Q: What does DFT (r2SCAN) give for Cs$_{2}$KF$_{3}$ (Immm)?
A: The energy above hull is 24 meV/atom, the cohesive energy is 3.66 eV/atom and the density is 4.11 g/cm³.

Q: What does DFT (PBEsol) give for orthorhombic Y4SiPTe2 (Imma)?
A: The density of states within about 0.4 eV of the Fermi level is 0.268 states/eV per atom, the shear modulus (Hill average) is 45.62 GPa, the Young's modulus (Hill average) is 113.4 GPa, the Poisson's ratio (Hill average) is 0.242, the longitudinal speed of sound in a polycrystal is 4.978 km/s and the transverse speed of sound in a polycrystal is 2.903 km/s.

Task: estimate the DFT (r2SCAN) result for amorphous Fe57Co21Ta12Cr10 (remark: a learned potential made the glass; this method failed its lab check).
Answer: vibrational thermal conductivity at 300 K 0.73 W/(m K)

Q: What does DFT (r2SCAN) give for a statistically disordered mixed crystal of YSi$_{0.75}$Co$_{0.25}$ (Cmcm)?
A: The mixing energy is 18.0 meV/atom, the interaction parameter is 0.192 eV per shared site, the density is 4.76 g/cm³ and the volume above Vegard's law is 1.1 %.

Task: estimate the DFT (r2SCAN) result for the YSi–Si(100) interface, with interfacial Te.
Answer: interface energy 0.78 J/m²

Task: estimate the DFT (r2SCAN) result for Mg$_{6}$InSn (P4/mmm).
Answer: nearest neighbours (Mg–In) 3.15 Å, nearest neighbours (Mg–Mg) 3.15 Å and nearest neighbours (Mg–Sn) 3.15 Å

Task: estimate the DFT (PBEsol) result for a (110) slab of Sc$_{4}$RhGa$_{3}$ (thickness ≈ 9 Å, Sn substituted for the outermost Ga).
Answer: work function 4.23 eV

Task: estimate the DFT (r2SCAN) result for K$_{2}$PtTe$_{3}$O$_{12}$ (R-3m).
Answer: hole mass (in the ab plane) 4.6 m_e and hole mass (along c) 1.8 m_e

Task: estimate the DFT (r2SCAN) result for Ti$_{3}$WN$_{6}$ (Fdd2).
Answer: energy of formation -1.14 eV per atom

Task: estimate the hybrid DFT (HSE06) result for Sr2Ca4TeSeS4 (C2) (remark: doubtful: it includes the strain energy of another functional's geometry).
Answer: energy of mixing from Sr2Ca4TeSe5 and Sr2Ca4TeS5 in the C2 structure 3.943 meV/atom

Q: What does DFT (PBEsol) give for the (11-20) surface of KUF6 (R-3) (7.7 Å film)?
A: The surface ionization energy is 6.02 eV.

Task: estimate the hybrid DFT (HSE06) result for K$_{Ba}$ in BaLaAuSeS$_{2}$ (Cmcm) (remark: further charges may be stable).
Answer: transition level above valence band (0/-1) 0.04 eV and transition level below conduction band (0/-1) 2.39 eV

Task: estimate the DFT (r2SCAN) result for Sr$_{5}$Au$_{2}$Ga (I4/mcm).
Answer: shear modulus 12.5 GPa, Young's modulus 32.8 GPa, Poisson ratio 0.31, density 5.50 g/cm³, hydrostatic bulk modulus 29.2 GPa and universal anisotropy index 0.18

Task: estimate the hybrid DFT (HSE06) result for the (Si$_{C}$ + V$_{C}$) complex in cubic diamond (C).
Answer: binding energy (positive if they attract) (Fermi level at the valence band's top) 4.02 eV, binding energy (positive if they attract) (Fermi level at mid-gap) 6.13 eV, binding energy (positive if they attract) (Fermi level at the conduction band's bottom) 8.27 eV and binding energy (positive if they attract) (between neutral defects) 4.94 eV

Task: estimate the hybrid DFT (HSE06) result for GdMnO$_{3}$ (Pnma).
Answer: Debye temperature 478 K
Experimentally, it has a Debye temperature of 474 K (calorimetric, approximate, from low-temperature specific heat).

Task: estimate the DFT (r2SCAN) result for CaZr4S8 (C2/m).
Answer: unscreened plasma energy of free electrons 2.77 eV, least unscreened plasma energy over polarisations 0.23 eV, lowest plasmon 1.33 eV, width of clear window above plasmon 0.93 eV, sunlight absorbed by an opaque piece 68 % and daylight through a 10 nm film 75 %